Computed values

Calculations on Al2 Mo1 W1 (Fm-3m) with DFT-r2SCAN yield a unit cell volume (16 atoms) of 240.7 Å³ and a volume per atom of 15.04 Å³.
Calculations on Re1 Ru1 Ta3 W5 (P4mm) with DFT-PBE yield a unit cell volume of 163.5 Å³ and a number of atoms in the cell of 10.